r²SCAN gives Cs2B6H6 (space group Fm-3m, cubic) an electron density of states mass of 1.4 m_e, an effective density of conduction states at 300 K of 4.4e+19 per cm³, a distance to the next conduction band of 0.84 eV, a hole mass of 7.1 m_e, a hole density of states mass of 11 m_e and an effective density of valence states at 300 K of 9.8e+20 per cm³.
r²SCAN gives Ce3NaS6 (space group Cmc21, orthorhombic) an electron density of states mass of 22 m_e, an effective density of conduction states at 300 K of 2.7e+21 per cm³, a distance to the next conduction band of its spin of 0.16 eV, a hole density of states mass of 25 m_e, an effective density of valence states at 300 K of 3.1e+21 per cm³ and a distance to the next valence band of its spin of 0.70 eV.
r²SCAN gives Gd3Si2O6Cl5 (space group C2/m, monoclinic) an electron density of states mass of 25 m_e, an effective density of conduction states at 300 K of 3.2e+21 per cm³, a distance to the next conduction band of its spin of 0.01 eV, a hole mass of 5.8 m_e, a hole density of states mass of 6.0 m_e and an effective density of valence states at 300 K of 3.7e+20 per cm³.
r²SCAN+rVV10 predicts that C10H11NO2S (space group P-1) has an electron density of states mass of 13 m_e, an effective density of conduction states at 300 K of 1.2e+21 per cm³, a distance to the next conduction band of 0.05 eV, a hole mass of 19 m_e, a hole density of states mass of 17 m_e and an effective density of valence states at 300 K of 1.7e+21 per cm³.
r²SCAN predicts that ZrSb4O12 (space group I4/mmm, tetragonal) has an electron density of states mass of 0.41 m_e, an effective density of conduction states at 300 K of 6.6e+18 per cm³, a distance to the next conduction band of 0.67 eV, a hole mass of 5.2 m_e, a hole density of states mass of 10 m_e and an effective density of valence states at 300 K of 8.3e+20 per cm³.
r²SCAN+rVV10 gives C10H10N4 (space group P21212, orthorhombic) an electron density of states mass of 6.8 m_e, an effective density of conduction states at 300 K of 4.5e+20 per cm³, a distance to the next conduction band of 0.00 eV, a hole mass of 1.9 m_e, a hole density of states mass of 2.6 m_e and an effective density of valence states at 300 K of 1e+20 per cm³.
r²SCAN predicts that PaMnNaS4 (space group Imma, orthorhombic) has an electron density of states mass of 12 m_e, an effective density of conduction states at 300 K of 1.1e+21 per cm³, a distance to the next conduction band of its spin of 0.00 eV, a hole mass of 2.1 m_e, a hole density of states mass of 4.1 m_e and an effective density of valence states at 300 K of 2.1e+20 per cm³.
r²SCAN gives ZrO2 (space group P4/n, tetragonal) an electron density of states mass of 1.7 m_e, an effective density of conduction states at 300 K of 5.3e+19 per cm³, a distance to the next conduction band of 0.02 eV, a hole mass of 2.4 m_e, a hole density of states mass of 5.5 m_e and an effective density of valence states at 300 K of 3.3e+20 per cm³.
r²SCAN+rVV10 gives ordered Rb0.5K0.5I (space group R-3m, rhombohedral) an electron density of states mass of 0.34 m_e, an effective density of conduction states at 300 K of 4.9e+18 per cm³, a distance to the next conduction band of 1.40 eV, a hole mass of 2.4 m_e, a hole density of states mass of 4.3 m_e and an effective density of valence states at 300 K of 2.2e+20 per cm³.
r²SCAN predicts that CaTe2O5 (space group Pbcn, orthorhombic) has an electron density of states mass of 1.1 m_e, an effective density of conduction states at 300 K of 2.9e+19 per cm³, a distance to the next conduction band of 0.42 eV, a hole mass of 1.0 m_e, a hole density of states mass of 1.4 m_e and an effective density of valence states at 300 K of 4.1e+19 per cm³.
r²SCAN+rVV10 gives Sc(OH)Br2·5H2O (space group P-1, triclinic) an electron density of states mass of 1.5 m_e, an effective density of conduction states at 300 K of 4.7e+19 per cm³, a distance to the next conduction band of 0.15 eV, a hole mass of 12 m_e, a hole density of states mass of 11 m_e and an effective density of valence states at 300 K of 9.6e+20 per cm³.
r²SCAN+U gives UInLiCl6 (space group P-31c, trigonal) an electron density of states mass of 16 m_e, an effective density of conduction states at 300 K of 1.6e+21 per cm³, a distance to the next conduction band of its spin of 0.00 eV, a distance to the conduction bottom of the other spin of 0.93 eV, a hole mass of 1.4 m_e and a hole density of states mass of 0.79 m_e.
r²SCAN+rVV10 gives SrNaAs (space group Pnma, orthorhombic) an electron density of states mass of 0.18 m_e, an effective density of conduction states at 300 K of 1.8e+18 per cm³, a distance to the next conduction band of 0.16 eV, a hole mass of 0.74 m_e, a hole density of states mass of 1.1 m_e and an effective density of valence states at 300 K of 2.9e+19 per cm³.
r²SCAN+rVV10 gives UAc2Cs3S6 (space group C2/m, monoclinic) an electron density of states mass of 1.2 m_e, an effective density of conduction states at 300 K of 3.1e+19 per cm³, a distance to the next conduction band of its spin of 0.00 eV, a hole mass of 39 m_e, a hole density of states mass of 13 m_e and an effective density of valence states at 300 K of 1.2e+21 per cm³.
r²SCAN+U gives ZrCrCeO6 (space group P42nm, tetragonal) an electron density of states mass of 6.2 m_e, an effective density of conduction states at 300 K of 3.9e+20 per cm³, a distance to the next conduction band of its spin of 0.00 eV, a distance to the conduction bottom of the other spin of 1.37 eV, a hole mass of 5.3 m_e and a hole density of states mass of 8.4 m_e.
r²SCAN+rVV10 gives C17H10F4N2 (space group P-1, triclinic) an electron density of states mass of 6.9 m_e, an effective density of conduction states at 300 K of 4.6e+20 per cm³, a distance to the next conduction band of 0.05 eV, a hole mass of 17 m_e, a hole density of states mass of 11 m_e and an effective density of valence states at 300 K of 8.6e+20 per cm³.